Computed values

At the r²SCAN level, Hf5Zr3N2 (C2/m) shows a unit cell volume of 750.8 Å³, a number of formula units Z of 4 and a volume per atom of 18.77 Å³.
At the PET-OMat-S (machine-learned potential) level, Co6InSb (P4/mmm, #123) shows a unit-cell volume (Z = 1) of 104.1 Å³.
According to r²SCAN+U+rVV10, Cs3Ti2Br9 (Cmc21) has a unit-cell volume of 1863 Å³ and a number of formula units Z of 4.
According to r²SCAN, In15GaSn4 (P4/mmm, #123) has a cell volume of 522.0 Å³ and a number of formula units Z of 1.
According to r²SCAN, InAlN2 (I-42d, #122) has a unit cell volume of 203.5 Å³ and a number of formula units Z of 4.
According to GGA-PBE, ordered In0.5AlGa0.5O3 (R3, #146) has a conventional cell volume (hexagonal axes) of 300.3 Å³ and a number of atoms in the cell of 30.
At the vdW-DF-C09 level, BaAuZn2Sn (I4mm, #107) shows a cell volume (10 atoms) of 234.0 Å³.
According to r²SCAN, RbNaInF5 (C2/c, #15) has a unit-cell volume (Z = 4) of 570.6 Å³.
According to LAK, NaCaAt3 (P63/mmc) has a unit cell volume of 493.1 Å³ and a number of formula units Z of 2.
At the MACE-MPA-0 (machine-learned potential) level, CsAgRuCl6 (P312) shows a unit cell volume (9 atoms) of 311.6 Å³ and a volume per atom of 34.63 Å³.
According to PET-OMat-S (machine-learned potential), CoFe2Si (Fm-3m) has a cell volume of 175.0 Å³ and a number of formula units Z of 4.
At the r²SCAN level, SrMgPt2Zn (I-4m2, #119) shows a unit cell volume of 204.8 Å³, a number of atoms in the cell of 10 and a volume per atom of 20.48 Å³.